DFT results

With SCAN, we obtain for monoclinic In2Al10AsP7Sb4 (Cm) (remark: doubtful: it includes the strain energy of another functional's geometry) a formation energy of -0.4 eV per atom.
Calculations on monoclinic Hf3Te2SeH3I3 (Cm) with rVV10 yield a formation energy of -0.9 eV per atom.
With MS2, we obtain for pyrite-type RhSe2 a formation energy of -0.4 eV per atom.
Calculations on MgZnO2 (Pmc21) with HSE06 yield a formation energy of -2.2 eV per atom.
With r2SCAN+U, we obtain for RaVOF4 (Fdd2) a formation energy of -3.5 eV per atom.
With r2SCAN, we obtain for monoclinic BaZrSiO5 (C2/c) a formation energy of -3.4 eV per atom.
With r2SCAN, we obtain for cubic Sr5Pt6Ga6 (Im-3m) a formation energy of -0.8 eV per atom.
Calculations on TiVW (I4mm) with RPA@r2SCAN yield a formation energy of 0.1 eV per atom.
Calculations on orthorhombic Cr5Ga (Cmmm) with r2SCAN yield a formation energy of 0.0 eV per atom.
With r2SCAN+rVV10, we obtain for monoclinic Hg2MnTi2S6 (C2/m) a formation energy of -1.0 eV per atom.
With r2SCAN+rVV10, we obtain for Sb2Se3 (R-3c) a formation energy of -0.2 eV per atom. In experiments on Sb2Se3 (Pnma), the formation enthalpy is -128.7 kJ/mol, or -0.26678 eV/atom (298.15 K).
Calculations on trigonal V3S5Se (P3m1) with LDA (remark: doubtful: it includes the strain energy of another functional's geometry) yield a formation energy of -1.1 eV per atom.
With MACE-MPA-0 (machine-learned potential), we obtain for tetragonal WAl4 (I4/m) a formation energy of -0.2 eV per atom.
With LAK, we obtain for MoBr3 (Pmmn) a formation energy of -0.9 eV per atom. Measurements on MoBr3 (phase not stated) find a formation enthalpy of -283.7 kJ/mol (298.15 K, equilibrium measurements).
Calculations on rhombohedral MgGeO3 (R3) (R3 ordered phase, 62% dissimilar pairs) with HSE06 yield a formation energy of -2.1 eV per atom. In experiments on MgGeO3 (phase not stated), the formation enthalpy is -1208.3 kJ/mol (298 K).
With WC, we obtain for hexagonal ZrTiNSe (P-6m2) (remark: doubtful: it includes the strain energy of another functional's geometry) a formation energy of -1.6 eV per atom.